Compound & Space group & System & Functional & Remark & Result \\
\hline
BaMgO2 & P4/nmm & electrons & HSE06 + SOC & - & highest power factor over relaxation time (300 K) 3.3 ×10¹⁰ W/(m K² s); highest power factor over relaxation time (600 K) 9.3 ×10¹⁰ W/(m K² s); highest power factor over relaxation time (900 K) 17 ×10¹⁰ W/(m K² s) \\
wurtzite GaN & - & Mn-vacancy pair (Mn$_\text{Ga}$–Va$_\text{N}$) & HSE06 & shallow levels aren't counted & highest stable charge 3 e; lowest stable charge -1 e \\
γ-Ti3O5 & C2/c & B substituting for O (site 1 of 3), 1 in 20 & r2SCAN+rVV10 & - & density of states within about 0.4 eV of the Fermi level 0.503 states/eV per atom \\
monoclinic Co$_{2}$P$_{2}$O$_{7}$·2H$_{2}$O & P2$_{1}$/c, No. 14 & - & r2SCAN+U & - & mean Bader basin volume (Co) 9.4 Å³; mean Bader basin volume (H) 2.0 Å³; mean Bader basin volume (P) 2.8 Å³; mean Bader basin volume (O) 14.5 Å³ \\
Ti2CN & R-3m & - & r²SCAN & - & mean Bader charge (Ti) 1.83 e; mean Bader charge (C) -1.90 e; mean Bader charge (N) -1.77 e \\
orthorhombic HRhTe$_{2}$ & Pmn2$_{1}$, No. 31 & - & HSE06+D3(BJ) & without LO-TO splitting & top optical phonon 2033 cm-1 \\
La3ZnGa2 & P-3m1 & - & r²SCAN & - & mean interband ε2 from 800 to 2500 nm 35 \\
cubic CuAt & F-43m, No. 216 & (211) slab & r2SCAN+rVV10 & perhaps lowered by a distortion & surface energy 0.3 J/m2 \\